At the r2SCAN+rVV10 level, Mn4CrS5 [I-4] shows an E_form of -0.99 eV atom⁻¹.

According to PBEsol, at 300 K with vibrations, ScIr2P2 [P-3m1] has a mean atomic volume at T = 300 K from the PBEsol functional with lattice vibrations of 15.82 Å3/atom.